We ran DFT (r2SCAN) on CaMg₃Cu₂ (space group P6/mmm) and found that its unscreened plasma energy of free electrons is 5.93 eV, its least unscreened plasma energy over polarisations is 5.19 eV, its lowest plasmon is 10.47 eV, its plasmonic quality −ε1/ε2 at 633 nm is 2.0, its sunlight absorbed by an opaque piece is 20 % and its daylight through a 10 nm film is 41 %.

When Ti₄RuZn₃ (space group P4/mmm) is calculated with DFT (r2SCAN), the unscreened plasma energy of free electrons is 1.95 eV, the lowest plasmon is 14.84 eV, the sunlight absorbed by an opaque piece is 45 %, the daylight through a 10 nm film is 21 %, the width of hyperbolic range is 0.00 eV and the mean interband ε2 from 800 to 2500 nm is 34.